{"formula": "Br2 Cl2 Mn1 Rb2", "sg": "Immm", "xc": "r2SCAN+U+rVV10", "unit cell volume [Å³]": 424.9, "number of formula units Z": 2}
{"formula": "Cd2 Pb2 S3 Se1", "sg": "P4/mmm", "xc": "MACE-MPA-0 (machine-learned potential)", "cell volume V (8 atoms) [Å³]": 199.4}
{"formula": "Br2 Fr1 Na1", "sg": "P4/nmm", "xc": "r2SCAN+rVV10", "unit-cell volume [Å³]": 302.8, "number of atoms in the cell": 8, "volume per atom [Å³]": 37.85}
{"formula": "Be2 S3 Zn1", "sg": "Cmc21", "xc": "r²SCAN", "cell volume [Å³]": 383.8, "number of formula units Z": 4}